Calculated properties

r2SCAN meta-GGA predicts that Ti₄SnGeN₂ [P6̄m2, hexagonal] has a colour CIELAB (L*) of 78, a colour CIELAB (a*) of -3, a colour CIELAB (b*) of 4 and a colour CIELAB (C*) of 5.
LAK predicts that AlB₂N₃ [I4̄m2, tetragonal] (under 3 GPa) has a volume of 7 Å³ per atom.
r2SCAN meta-GGA predicts that YbRuB₄ [Pbam, orthorhombic] has a field gradient Vzz (Ru) of 4.00 ×10²¹ V/m², a field gradient's asymmetry (Ru) of 0.31, a quadrupole coupling size (Ru) of 44.5 MHz and a highest NQR line (Ru) of 13.1 MHz.
r2SCAN+U predicts that CsUNpO₆ [Imma, orthorhombic] has an energy of formation of -3.1 eV per atom.
r2SCAN+U predicts that Ca₂V₃O₈ [C2/m, monoclinic] has a shear modulus of 58 GPa and a Young's modulus of 151 GPa.
r2SCAN+U+rVV10 gives MnFe₂O₄ [P3̄m1, trigonal] a largest atomic moment of 4.09 μB, a magnetisation of 0.00 T and a lead of parallel spins over the best other order of -214.6 meV per magnetic atom. Measurements on MnFe2O4 (spinel, Fd-3m) find an ordered moment of 4.6 μB (for Mn, 4.2 K, tetrahedral A-site average, about 81% Mn, rest Fe, neutron diffraction) and a saturation magnetisation of 0.515 T (290 K).
r2SCAN meta-GGA gives Al₃PAs₂ [I4̄m2, tetragonal] (under 3 GPa) a volume of 21 Å³ per atom.
r2SCAN+rVV10 predicts that the GaP(110) (F4̄3m)/MgO₂H₂(0001) (P3̄m1) interface has a work of separation of 0.22 J/m², a shortest distance across of 2.61 Å and an interface dipole of 0.22 eV.
r2SCAN meta-GGA gives Ba₂PtGa₅ [Cmcm, orthorhombic] a states at the Fermi level of 0.27 per eV per atom.
r2SCAN+SOC gives (NH₄)₂NaVF₆ [C2/m, monoclinic] a spin magnetisation of 0.16 T.
Boltzmann equation in r2SCAN+D4 gives IrAsS [R3m, rhombohedral] (temperature: 300) a mean lattice thermal conductivity in r2SCAN with dispersion forces at 300 K of 53.0 W/(m K), a lattice thermal conductivity in its worst direction at 300 K by the Boltzmann equation in r2SCAN of 35.33 W/(m K), a ratio of the best direction's lattice thermal conductivity to the worst's at 300 K by the Boltzmann equation in r2SCAN of 1.76, a mean width of the phonons, as a share of their frequency, at 300 K by the Boltzmann equation in r2SCAN of 0.32 % and a share of the lattice thermal conductivity that is tunnelling between modes at 300 K by the Boltzmann equation in r2SCAN of 0.10 %.
GGA-PBEsol predicts that NaHgBiF₆ [P3, trigonal] has a lowest optical phonon at the zone centre (negative if imaginary) of 59.22 cm⁻¹, a mean electronic relative permittivity of 3.375, a long-wavelength refractive index (mean over directions) of 1.837 and a birefringence (extraordinary less ordinary index) of 0.053.
r2SCAN meta-GGA gives CaY₃Mg₄ [P4/mmm, tetragonal] a quadrupole coupling size (Mg) of 1.23 MHz and a highest NQR line (Mg) of 0.328 MHz.
r2SCAN meta-GGA gives BaMg₄Zn₂ [Cmmm, orthorhombic] a reflectance (450 nm) of 70 %, a reflectance (550 nm) of 66 %, a reflectance (633 nm) of 74 % and a reflectance (650 nm) of 75 %.
r2SCAN meta-GGA predicts that Cu2InGaO4 [P-3m1] (at 600 K) has a median free path (heat carriers) of 29 nm, a median speed (heat carriers) of 2.8 km/s and a median lifetime (heat carriers) of 8.3 ps.
r2SCAN meta-GGA predicts that SrNi₂Bi₂ [I4/mmm, tetragonal] has a nearest neighbours (Ni–Bi) of 2.58 Å and a nearest neighbours (Sr–Bi) of 3.61 Å.
r2SCAN meta-GGA gives chalcopyrite AgGaS2 [I-42d] (remark: signs depend on the cell's orientation) an ions' part of the Pockels coefficient (r41) of -1.36 pm/V and an ions' part of the Pockels coefficient (r63) of -1.37 pm/V.
r2SCAN meta-GGA predicts that Sr₂MgPd₄P₃ [P4̄m2, tetragonal] has a width of hyperbolic range of 0.00 eV and a mean interband ε2 from 800 to 2500 nm of 24.
r2SCAN meta-GGA gives MoCrB₂ [Amm2, orthorhombic] a net moment of 0.0 μB per atom.
r2SCAN+rVV10 predicts that Mn3PtS8 [R-3m] has a net moment of 0.0 μB per atom.
r2SCAN+U predicts that LiMnPO₄ [Pnma, orthorhombic] has a distance to the next valence band of its spin of 0.01 eV.
r2SCAN+rVV10 gives Sc4Bi3 [I-43d] a sizes of spin moments (with spin-orbit coupling, Sc) of 0.53 μB and a net spin moment (with spin-orbit coupling) of 3.07 μB per formula unit.
r2SCAN meta-GGA predicts that Sr₄O(SeO₃)Se₂ [Pm, monoclinic] has a mean electron mass of 0.57 electron masses.
r2SCAN+U gives Sr2CrO3Cl [P4/nmm] a volume of 16 Å³ per atom.
evGW0@PBEsol predicts that Ca₄Zr₃PbO₁₂ [Im3̄m, cubic] has a calculated smallest direct gap of 4.318 eV.
r2SCAN+rVV10 predicts that CsBiSiS4 [P21/c] has a highest phonon frequency of 579 cm-1, a highest longitudinal phonon frequency at gamma of 578 cm-1, a mean phonon frequency of 206 cm-1, a Debye temperature of the mean phonon frequency of 395 K, a widest phonon gap of 101 cm-1 and a zero point energy of 38.3 meV/atom.
r2SCAN meta-GGA gives NaMoCl6 [R-3] (+3% uniaxial strain along [0001]) a lattice constant a of 6.296 Å, a lattice constant c of 18.05 Å, a density of 2.666 g/cm³, a mean distance to the nearest neighbour of 2.400 Å, a shortest distance from Cl to its first shell of neighbours of 2.338 Å and a longest distance from Cl to its first shell of neighbours of 2.338 Å.
r2SCAN with HSE06 band edges predicts that a N-on-Se substitution (N_{Se}) in spinel MgSc₂Se₄ [Fd3̄m, cubic] has a transition level above valence band (0/-1) of 0.06 eV and a transition level below conduction band (0/-1) of 1.98 eV.
r2SCAN+rVV10 predicts that the YRh₂(110) (Fd3̄m)/Ba₃SiO₅(112) (I4/mcm) interface (remark: this method failed a lab check: work of separation) has a work of separation of 1.54 J/m².
r2SCAN meta-GGA predicts that VNiRuGa [I4̄m2, tetragonal] has an electrons per atom (filled shells, Ga 4s) of 1.2, a band centre from the Fermi level (filled shells, Ga 4s) of -7.85 eV, an electrons per atom (filled shells, Ga 4p) of 2.5 and a band centre from the Fermi level (filled shells, Ga 4p) of -3.96 eV.
r2SCAN meta-GGA predicts that MgY₂ZrN₄ [I4̄2m, tetragonal] (remark: without LO-TO splitting) has a top optical phonon of 676 cm⁻¹.
HSE06+SOC predicts that hole-type charge carriers in Ba₆ZrO₈ [Fm3̄m, cubic] has a highest power factor over relaxation time (300 K) of 26 ×10¹⁰ W/(m K² s), a highest power factor over relaxation time (600 K) of 45 ×10¹⁰ W/(m K² s) and a highest power factor over relaxation time (900 K) of 52 ×10¹⁰ W/(m K² s).